| crystal | symmetry | case | method | remark | result |
|---|---|---|---|---|---|
| ZnTi4C2As | No. 187 | - | DFT-r2SCAN | - | mean Bader effective charge Q_B of Ti 1.54 e; mean Bader effective charge Q_B of Zn -0.90 e; mean Bader effective charge Q_B of C -2.06 e; mean Bader effective charge Q_B of As -1.13 e |
| Au3Sb2 | No. 72 | - | DFT-r2SCAN | - | volume-normalized absorption cross section of a small nanosphere in water (400–700 nm) 14 μm²/μm³; volume-normalized absorption cross section of a small nanosphere in water (700–1350 nm) 3.4 μm²/μm³ |
| ordered Sr1.5Ca0.5Mg | No. 123 | - | DFT-r2SCAN | - | mass density 2.358 g/cm^3; mean nearest-neighbor separation 3.704 angstrom; cell length a 4.186 angstrom; lattice parameter c 14.13 angstrom; mean distance between the Sr site and its first-shell neighbors 3.909 angstrom |
| ZrN(100)/Ge(100) interface | - | - | r²SCAN+rVV10 | this method failed a lab check: work of separation | work of separation (WoS) 1.77 J/m^2 |
| NpRbH2Br8 | No. 2 | - | r²SCAN+rVV10 | - | H–Br nearest-neighbor distance 1.44 angstrom; Np–Br nearest-neighbor distance 2.66 angstrom; Rb–Br nearest-neighbor distance 3.38 angstrom |
| AlAg2Br5 | No. 15 | - | r²SCAN+rVV10 | - | Al–Br nearest-neighbor distance 2.29 angstrom; Ag–Br nearest-neighbor distance 2.75 angstrom |
| Ba2Pt2Ge | C2/c | - | DFT-r2SCAN | - | interband ε_2 averaged over 800–2500 nm 27 |
| PbSiP2 | No. 122 | - | HSE06+D3 | - | theoretical bandgap energy 0.40 eV |
| BaAt2·2H2O | No. 15 | - | DFT-r2SCAN | - | energy above hull (E_hull) 0.0 meV/atom; mass density 5.47 g/cm^3; formation enthalpy with spin-orbit coupling -1.286 eV atom⁻¹ |
| TiMg2GeO6 | No. 12 | - | rigid-ion Morse (force field) | without LO-TO splitting | highest-frequency Γ mode without LO–TO splitting 834 cm^-1 |
| Cu19Sn16 | P1 | - | r²SCAN+rVV10 | - | magnetization M 0.00 μB per atom |
| Ti15Si9C | No. 186 | - | DFT-PBEsol | - | plasma energy ħω_p 2.1 eV; ⟨v_F²⟩^(1/2) 0.20 ×10⁶ m/s; density of states at the Fermi level for both spins 0.62 per eV per atom; Eliashberg coupling constant λ 0.36; transport e-ph coupling strength (λ_tr) 0.37; median phonon energy weighted by α_tr²F(ω)/ω 24 meV |
| Ga2InAu2 | No. 194 | - | DFT-r2SCAN | - | C11 109 GPa; C12 82.6 GPa; C13 69.4 GPa; C33 163 GPa; C44 31.3 GPa |
| 3R-NbSe2 | R3m | - | r²SCAN+rVV10 | - | interlayer slip barrier per unit area 1.56 meV/Å²; interlayer sliding barrier (at the harder gap if there are two) 1.56 meV/Å² |
| Cu3Dy2CsS5 | No. 63 | - | DFT-r2SCAN | - | Cu–S nearest-neighbor distance 2.22 angstrom; Dy–S nearest-neighbor distance 2.70 angstrom; Cs–S nearest-neighbor distance 3.40 angstrom |
| GaIBr | No. 12 | - | r²SCAN+D3(BJ) | - | effective mass of electrons 0.38 m0 |
| CdPH | No. 40 | - | r²SCAN shifted to the HSE06 gap | - | static index of refraction (electronic only) 2.87; ε_inf 8.25; n(589 nm) 3.35; static electronic birefringence 0.178; birefringence value (Δn) at λ = 589 nm 0.048; energy at which direct absorption first reaches 1 per micrometre 1.48 eV |
| BiInRb2 | No. 63 | - | DFT-PBEsol | - | theoretical bandgap energy 0.00 eV |
| ZrGeO4 | No. 119 | - | DFT-PBEsol | - | elastic stiffness c33 257.9 GPa; elastic stiffness c44 39.72 GPa; Poisson's ratio from the Hill-averaged bulk and shear moduli 0.361; speed of sound (longitudinal, polycrystalline) 7.069 km s⁻¹; transverse wave speed c_T in a polycrystalline solid 3.296 km s⁻¹; θ_D from the mean sound velocity 476.9 K |
| Zr3RuO | Cmcm | (001) surface, ending in half a plane of O over Zr | DFT-r2SCAN | - | surface energy per unit area 1.74 J/m^2 |
| Mn3FeP4O16 | No. 6 | - | DFT-HSE06 | - | largest magnitude of the magnetisation integrated over one Fe-centred atomic sphere 4.01 μ_B; largest magnitude of the magnetisation integrated over one Mn-centred atomic sphere 3.29 μ_B |
| AlTaSi(100) surface | No. 43 | - | DFT-r2SCAN | - | surface energy per unit area 2.21 J/m^2 |
| CrMg14Sb | No. 187 | - | DFT-r2SCAN | - | volume per atom 22.0 A^3/atom |
| BiSnIn3 | No. 12 | - | r²SCAN+rVV10 | - | Sn 5p orbital occupancy per atom 2.4; barycentre of the filled part of the Sn 5p band referenced to the Fermi energy -2.93 eV; Bi 6s orbital occupancy per atom 1.8; barycentre of the filled part of the Bi 6s band referenced to the Fermi energy -10.76 eV; Bi 6p orbital occupancy per atom 3.1; barycentre of the filled part of the Bi 6p band referenced to the Fermi energy -2.75 eV |